We ran HSE06 on rhombohedral MnSc2SnO6 (space group R3) and found that its calculated minimum direct energy gap is 3.62 eV and its calculated band gap in the presence of spin-orbit coupling is 3.62 eV. We ran HSE06 on orthorhombic RbAu2As (space group Cmcm) (using the CsAu2As cell parameters) and found that its calculated Eg is 1.6 eV. When trigonal ordered Ta0.5Nb1.5CP (space group P3m1) is calculated with PBEsol (remark: without LO-TO splitting), the highest optical phonon frequency at Γ is 636 1/cm. We ran r²SCAN+U, with HSE06's ε∞ on spinel MnFe2O4 (space group Fd-3m) and found that its highest phonon frequency at Γ with the non-analytical term correction is 633 1/cm and its maximum refractive index n over all polarization directions is 2.31. When cubic Tl3NbS4 (space group I-43m) is calculated with r²SCAN and r²SCAN+rVV10 (remark: signs depend on the cell's orientation), the Pockels tensor component r41 is -0.83 pm/V. When cubic ordered Hg0.125Cd0.875Te (space group F-43m) is calculated with HSE06 with spin–orbit coupling, the thermoelectric power of the undoped crystal at 600 K is -568 μV/K and the thermoelectric power of the undoped crystal at 900 K is -370 μV/K. When tetragonal Au4SnSb (space group P4mm) is calculated with OFR2, the E_form is 0.0 eV per atom. We ran r²SCAN on MoPt2-type VPt2 and found that its absolute value of the spin moment μS at the V site (SOC included) is 1.10 Bohr magnetons. We ran r²SCAN+rVV10 on I4/mcm Cr5B3(001) on P4/nmm SnO(001) and found that its shortest interfacial contact distance is 2.61 angstrom and its interface dipole is 1.05 eV. We ran r²SCAN on rhombohedral Sc2S3 (space group R-3) and found that its single-axis rms displacement u_rms (Sc, 298 K) is 0.088 angstrom and its single-axis rms displacement u_rms (S, 298 K) is 0.087 angstrom. When NbRh4In3 (space group I4/mmm) is calculated with r²SCAN, the density of states at the Fermi level is 0.21 per eV per atom. When tetragonal Ca2MoNi3P4 (space group P-4m2) is calculated with r²SCAN, the ρλ figure of merit along the worst transport axis is 65.9 ×10⁻¹⁶ Ω m². We ran HSE06 on orthorhombic NpI3Cl (space group Cmcm) and found that its calculated Eg is 1.9 eV. We ran PBEsol on W3MoC4 (space group Cmm2) and found that its wavenumber of the lowest-lying optical phonon at the Brillouin zone centre (negative if imaginary) is 175.9 1/cm, its electron-phonon coupling strength λ is 0.158 and its electronic MFP λe (T = 300 K) is 23.43 nm. In the lab, InN (P63mc) shows a static permittivity of 13.1. We ran HSE06 on InN and found that its total (electronic + ionic) dielectric constant is 12. When AlIrCl6 (space group C2) is calculated with DD-r²SCANH with spin-orbit coupling, the calculated Eg is 5.0 eV.